Simulation summary

According to HSE06, Ni on Li's site in LiTlS [P4/nmm] has a charge-state transition level (+/0) referenced to the VBM of 1.22 eV and a charge-state transition level (+/0) under the CBM of 0.29 eV.

According to r2SCAN, the Mg2B (0001) surface [P-3m1] (top layer Mg, then Mg, Mg and 2 B) has a WF of 3.91 eV.

According to r²SCAN with HSE06 band edges, Si on Al's site in SrAl2O4 [P63] (site 6c at 0.02 0.34 0.7) has a charge-state transition level (+/-) referenced to the VBM of 5.60 eV.

According to r2SCAN, ScFePH [P4/nmm] has an ε″ (interband, 3 eV) of 7.8 and an ε″ (interband, 5 eV) of 7.9.

At the r2SCAN level, Cu2MnAlSe4 [I-4] shows a magnetic polarization J of 0.26 T and a spin polarisation at the Fermi level of 100 %.

According to r2SCAN, CuMgF6 [P312] has a magnetic moment on the copper atom of 0.58 μ_B.

At the r²SCAN+rVV10 level, In2Se2S [C2/m] shows a per-axis rms displacement of In atoms from equilibrium at 0 K of 0.043 Å, a per-axis rms displacement of Se atoms from equilibrium at 0 K of 0.045 Å and a per-axis rms displacement of S atoms from equilibrium at 0 K of 0.057 Å.

At the r2SCAN level, Sc4Ru2ZnSn [R-3m] shows an avg. Bader vol. (Sc) of 11.0 Å^3, an avg. Bader vol. (Ru) of 27.1 Å^3, an avg. Bader vol. (Zn) of 19.8 Å^3 and an avg. Bader vol. (Sn) of 26.9 Å^3.

At the r2SCAN level, NaMoO3(IO3) [P21] shows a ⟨q_Bader⟩(Na) of 0.90 e, a ⟨q_Bader⟩(Mo) of 2.83 e, a ⟨q_Bader⟩(I) of 2.67 e and a ⟨q_Bader⟩(O) of -1.07 e.

At the r²SCAN+SOC level, SnS [Cmcm] (remark: The undoped crystal's own electrons and holes change the coefficient by 10 μV/K or more up to 10¹⁹ per cm³ at 900 K, and the second set's often at heavier doping and lower temperature too. Those values hang on the gap, and on giving electrons and holes the same relaxation time. r2SCAN usually makes a gap too narrow. HSE06 gives these bands a gap of 1.31 eV) shows an intrinsic electrical conductivity divided by the relaxation time at 600 K of 0.0013 ×10¹⁸ per Ω m s and an intrinsic electrical conductivity divided by the relaxation time at 900 K of 0.043 ×10¹⁸ per Ω m s.

At the r²SCAN+rVV10 level, GeO [Pca21] shows a ΔE_hull of 170 meV atom⁻¹, a cohesive energy of the solid of 4.71 eV/atom and a density of 4.67 g/cm3.

At the r²SCAN+rVV10 level, BaCaAgBi [F-43m] shows an avg. Bader vol. (Ba) of 27.7 Å^3, an avg. Bader vol. (Ca) of 16.9 Å^3, an avg. Bader vol. (Ag) of 35.5 Å^3 and an avg. Bader vol. (Bi) of 48.1 Å^3.

At the r2SCAN level, Ag2RhF5 [Cmcm] (remark: elastically unstable) shows a C11 of 148 GPa, a C12 of 54.4 GPa, a C13 of 21.4 GPa, a C22 of 119 GPa, a C23 of 42.6 GPa and a C33 of 67.6 GPa.

At the r2SCAN level, ScAuF4 [P4/mmm] shows a wavenumber of the lowest-lying optical phonon at the Brillouin zone centre (negative if imaginary) of 35.64 cm-1, an ε∞ (isotropic average) of 3.352 and a polarization-averaged long-wavelength refractive index of 1.831.

According to r²SCAN+rVV10, Cu3In3O8 [P21/c] has a formation energy from the elements of -1.34 eV/atom.

At the r²SCAN+U and HSE06 level, FeS2O6 [P-1] shows an εs of 5.9.